r²SCAN gives the Ta-Mo compound Ta5Mo (P2/m, no. 10) an electrons per atom (filled shells, Ta 5d) of 4.0, a band centre from the Fermi level (filled shells, Ta 5d) of -1.84 eV, an electrons per atom (filled shells, Mo 4d) of 5.3 and a band centre from the Fermi level (filled shells, Mo 4d) of -2.04 eV.
r²SCAN predicts that YGa2Si (yttrium gallium silicide) (P4/mmm, no. 123) has an electrons per atom (filled shells, Y 4d) of 2.5, a band centre from the Fermi level (filled shells, Y 4d) of -3.17 eV, an electrons per atom (filled shells, Ga 4s) of 1.2, a band centre from the Fermi level (filled shells, Ga 4s) of -6.15 eV, an electrons per atom (filled shells, Ga 4p) of 1.9 and a band centre from the Fermi level (filled shells, Ga 4p) of -3.68 eV.